Simulation summary

According to an optimally tuned hybrid (PBE-based, with a spin-orbit correction), Ag<sub>2</sub>MgSiSe<sub>4</sub> in I-42m has a calculated excess of the least direct gap over the band gap, by the optimally tuned hybrid of 0.00 eV.
According to an optimally tuned hybrid (PBE-based, with a spin-orbit correction), AgZnGaS<sub>3</sub> in Cm has a calculated excess of the least direct gap over the band gap, by the optimally tuned hybrid of 0.04 eV.
According to an optimally tuned hybrid (PBE-based, with a spin-orbit correction), AlSbO<sub>3</sub> in R-3 has a calculated excess of the least direct gap over the band gap, by the optimally tuned hybrid of 0.86 eV.
According to an optimally tuned hybrid (PBE-based, with a spin-orbit correction), Cu2MgIn2S5 in Cm has a calculated excess of the least direct gap over the band gap, by the optimally tuned hybrid of 0.00 eV.